Simulation summary

[AFQMC] BeMgSe2 (space group P-4m2): E_coh per atom = 3.748 eV/atom
[r²SCAN] rhombohedral intermetallic YCuAu4Ga2 (space group R-3m): elastic shear modulus = 26.8 GPa, modulus of elasticity in tension = 74.4 GPa, negative ratio of transverse to axial strain = 0.39, crystallographic density D_x = 12.4 g/cm3, hydrostatic bulk modulus = 106 GPa, universal elastic anisotropy index = 2.0
[HISS+SOC] tetragonal intermetallic Ag2NiAu (space group P4/mmm): computed band gap = 0.0 eV
[r²SCAN+rVV10] Im-3m K(100) on P212121 GeF2(100): minimum distance across the interface d_min = 2.54 Å, dipole potential step across the interface = -0.741 eV
[HSE] monoclinic hafnium(IV) oxide (space group P21/c), S_O–H_i complex (remark: S_O–H_i(+7) is lower with its parts further apart; S_O–H_i(+7) may not be converged; a level of S_O–H_i may be missing; shallow levels aren't counted): maximum stable charge = 7 e
[r²SCAN+rVV10 with HSE06 band edges] I-42d AgInSe2(101) on Fm-3m Mg2Si(110): VBO (film relative to the substrate) = -0.97 eV, CBO (film relative to the substrate) = -0.63 eV
[SCAN0] tetragonal potassium lithium magnesium selenide (KLiMgSe2) (space group I-4m2): computed band gap = 4.5 eV
[r²SCAN+rVV10] MgGa2Te4 (space group I-42m), at 300 K: frequency at which the normalised accumulated lattice thermal conductivity reaches 50% = 38 1/cm, frequency at which the normalised accumulated lattice thermal conductivity reaches 90% = 73 1/cm
[r²SCAN] rhombohedral yttrium magnesium iridium oxide (Y2MgIrO6) (space group R3): m_e* = 8.60 m_e
[r²SCAN with HSE06 band edges] RbC4N5 (space group P21/c), O on N's site, site 4e at 0.43 0.22 0.77: ε(+/0) − E_v = 2.46 eV, E_c − ε(+/0) = 2.53 eV, ε(0/-) − E_v = 3.85 eV, E_c − ε(0/-) = 1.14 eV
[r²SCAN] orthorhombic intermetallic Mg2Zn2In3 (space group Cmmm): stiffness coefficient c44 = 12.8 GPa, stiffness coefficient c55 = 21.0 GPa, stiffness coefficient c66 = 10.6 GPa
[HSE] orthorhombic YVO4 (yttrium vanadate) (space group Cmcm), Co_Y: ε(2+/+) − E_v = 0.10 eV, E_c − ε(2+/+) = 4.78 eV, ε(+/0) − E_v = 0.34 eV, E_c − ε(+/0) = 4.54 eV, ε(0/-) − E_v = 1.97 eV, E_c − ε(0/-) = 2.91 eV
[LDA] tetragonal Bi2CdSi (space group I-42d), uniaxial [100] strain of -2%: computed band gap = 0.0 eV
[HSE] cubic cesium lead nickel bromide (Cs2PbNiBr6) (space group Fm-3m): computed band gap = 2.7 eV
[r²SCAN+rVV10] monoclinic cesium gallium antimonide (CsGaSb2) (space group C2/c): electric field gradient V_zz at Cs = 3.23 ×10²¹ V/m², quadrupole asymmetry parameter for cesium = 0.30, unsigned quadrupole coupling constant (QCC) of Cs = 0.268 MHz, highest nuclear quadrupole resonance frequency of cesium = 0.057 MHz, electric field gradient V_zz at Ga = 1.33 ×10²¹ V/m², quadrupole asymmetry parameter for gallium = 0.93
[the study of a defect (r²SCAN+rVV10, against HSE06's band edges)] cubic cadmium beryllium telluride (CdBe3Te4) (space group P-43m), H_i: defect formation energy at mid-gap under the most favorable growth conditions = 1.42 eV